Calculated properties

crystal & space group & case & functional & maximum distance from Ag to its first-shell neighbors [angstrom] & mean lateral strain ε_lat [%] \\
\hline
ScAgV2O7 & C2 & ε_[100] = -0.8%, uniaxial & DFT-HSE06 & 2.397 & 0.318 \\